Simulation summary

Q: What does SCAN give for Ta3Ga (space group Pm-3n, No. 223)?
A: The unit cell volume (Z = 2) is 134.4 Å³.

Task: estimate the rigid-ion Morse (force field) result for ZnSnGeO5 (space group C2/c, No. 15).
Answer: cell volume 415.3 Å³, number of formula units Z 4 and volume per atom 12.98 Å³

Q: What does MACE-MPA-0 (machine-learned potential) give for LaCuGa3 (space group Fmm2, No. 42)?
A: The conventional cell volume (20 atoms) is 391.9 Å³.

Q: What does DFT-LDA give for NiAs-type NiBi?
A: The cell volume V (Z = 2) is 74.22 Å³ and the volume per atom is 18.55 Å³.

Q: What does HSE give for CsLiHgSe2 (space group I-4m2, No. 119)?
A: The volume of the conventional unit cell is 290.3 Å³, the number of atoms in the cell is 10 and the volume per atom is 29.03 Å³.

Q: What does GGA-PBEsol give for NaLi2Ba3SbBi2 (space group Amm2, No. 38)?
A: The volume of the conventional unit cell (Z = 2) is 598.6 Å³ and the volume per atom is 33.26 Å³.

Task: estimate the r²SCAN result for CdIn5Zn2 (space group I4/mmm, No. 139).
Answer: unit-cell volume 364.4 Å³ and number of atoms in the cell 16

Task: estimate the DFT-LDA result for Re2B (space group Fddd, No. 70).
Answer: unit-cell volume (48 atoms) 539.5 Å³

Task: estimate the r²SCAN result for Ga5P2As3 (space group Imm2, No. 44).
Answer: unit cell volume 434.2 Å³ and number of formula units Z 2

Q: What does GGA-PBEsol give for TaVAl2 (space group P4/mmm, No. 123)?
A: The cell volume V is 60.83 Å³ and the number of atoms in the cell is 4.

Q: What does r2SCAN+rVV10 give for Cs3TbF6 (space group Fm-3m, No. 225)?
A: The volume of the conventional unit cell is 962.8 Å³ and the number of atoms in the cell is 40.

Task: estimate the DFT-LDA result for Tl3Ga3S3Te2Se (space group P31m, No. 157).
Answer: volume of the unit cell 318.0 Å³ and number of formula units Z 1

Q: What does DFT-LDA give for r-BN (space group R3m, No. 160)?
A: The unit cell volume (hexagonal axes) is 51.88 Å³ and the number of atoms in the cell is 6.

Task: estimate the BLYP result for MgZr2N3I (space group P4/mmm, No. 123).
Answer: cell volume V 116.4 Å³, number of formula units Z 1 and volume per atom 16.63 Å³

Task: estimate the GGA-PBEsol result for HfTiAg10 (space group I4/mmm, No. 139).
Answer: volume of the unit cell 406.4 Å³ and number of atoms in the cell 24

Task: estimate the r²SCAN result for Sc2AlN3 (space group I4/mmm, No. 139).
Answer: unit cell volume (Z = 2) 125.9 Å³